Calculations on ordered Sn₁.₂₅Si₀.₇₅Pb in P3m1, No. 156 with DFT (PBEsol) yield a unit cell volume of 391.0 Å³ and a number of atoms in the cell of 12.

Calculations on Sc5Sn3 in P63/mcm with PBE0 yield a unit cell volume (Z = 2) of 371.7 Å³ and a volume per atom of 23.23 Å³.